Calculated properties

LiTlCdSe$_{3}$ (Cm)
functional: r2SCAN+rVV10
effective hole mass parallel to b: 0.62 m_0
m* of holes at 13° from the c-axis: 0.82 m_0
effective hole mass along a direction tilted 13° from the normal to the b–c plane: 1.7 m_0

FeSbF4 (C2/m)
functional: r2SCAN+U
effective hole mass parallel to b: 0.10 m_0
effective hole mass along the crystallographic c axis: 6.8 m_0
hole effective mass perpendicular to the bc plane: 28 m_0

NiCl$_{2}$F$_{2}$ (P4/mbm)
functional: r2SCAN+U+rVV10
hole effective mass in the ab plane: 0.68 m_0

Cs$_{2}$CrP$_{3}$O$_{10}$ (P2$_{1}$/c)
functional: r2SCAN+U
m* of holes at 2° from the normal to (001): 12 m_0